calcite-type NaNO$_{3}$ by r²SCAN → calculated least direct gap 3.92 eV
GdBiO$_{2}$S (P3m1) by HSE06 → calculated least direct gap 3.76 eV, calculated band gap with spin-orbit coupling 2.63 eV
VNaP2Se6 (C2, No. 5) by HSE06 → calculated least direct gap 1.78 eV
BaZnSbH (P3m1) by HSE06 → calculated least direct gap 1.98 eV, calculated band gap with spin-orbit coupling 1.45 eV, calculated least direct gap with spin-orbit coupling 1.77 eV
Sr$_{2}$CeThN$_{4}$ (P2/m) by HSE06 → calculated least direct gap 1.81 eV, calculated band gap with spin-orbit coupling 1.52 eV, calculated least direct gap with spin-orbit coupling 1.52 eV
Cr(BF$_{4}$)Cl (C2/m) by HSE06 → calculated least direct gap 4.38 eV
epsilon-Mg$_{2}$(PO$_{4}$)(OH) by r²SCAN → calculated least direct gap 5.85 eV
Gd$_{3}$WO$_{6}$(BO$_{3}$) (P6$_{3}$) by HSE06 → calculated least direct gap 4.89 eV, calculated band gap with spin-orbit coupling 4.78 eV
Ir2NbScSb2 (Pmn21, No. 31) by HSE06 → calculated least direct gap 1.46 eV, calculated band gap with spin-orbit coupling 0.93 eV, calculated least direct gap with spin-orbit coupling 1.38 eV
Ca2U2O7 (Fd-3m) by HSE06 → calculated least direct gap 3.01 eV
BaAgCuS$_{2}$ (Cmme) by HSE06 → calculated least direct gap 2.42 eV, calculated band gap with spin-orbit coupling 2.09 eV
BeThN$_{2}$ (R$\bar{3}$m) by HSE06 → calculated least direct gap 3.97 eV, calculated band gap with spin-orbit coupling 3.06 eV
tetragonal LaOCl (P4/nmm), at the r2SCAN geometry by HSE06 → calculated least direct gap 5.70 eV
C$_{6}$H$_{7}$Br$_{2}$NO (P2$_{1}$/c) by r²SCAN+rVV10 → calculated least direct gap 4.13 eV
K$_{2}$BeSi$_{4}$O$_{10}$ (P2$_{1}$/c) by HSE06 → calculated least direct gap 6.59 eV, calculated band gap with spin-orbit coupling 6.57 eV
KCdNiCl$_{6}$ (C2) by HSE06 → calculated least direct gap 1.53 eV
BaAlSi4O3N5 (Cmc21) by HSE06 → calculated least direct gap 4.57 eV, calculated band gap with spin-orbit coupling 4.56 eV
Fr$_{2}$KGa$_{9}$ (I$\bar{4}$m2) by HSE06 → calculated least direct gap 0.71 eV, calculated band gap with spin-orbit coupling 0.50 eV, calculated least direct gap with spin-orbit coupling 0.69 eV
CsKNpCl6 (P-31c) by HSE06 → calculated least direct gap 3.59 eV
NaPb$_{2}$ScCl$_{8}$ (P2/m) by HSE06 → calculated least direct gap 4.26 eV, calculated band gap with spin-orbit coupling 3.82 eV, calculated least direct gap with spin-orbit coupling 3.82 eV
Fr3Cu3As2 (R-3m) by HSE06 → calculated least direct gap 1.91 eV, calculated band gap with spin-orbit coupling 1.90 eV, calculated least direct gap with spin-orbit coupling 1.90 eV
Cs$_{3}$CaCr$_{2}$Br$_{9}$ (P$\bar{3}$m1) by HSE06 → calculated least direct gap 1.51 eV
SrAlTcO$_{5}$ (C2/c) by HSE06 → calculated least direct gap 1.27 eV
Ra$_{2}$MnPaO$_{6}$ (I4/mmm) by r²SCAN+U → calculated least direct gap 1.84 eV, calculated band gap with spin-orbit coupling 1.60 eV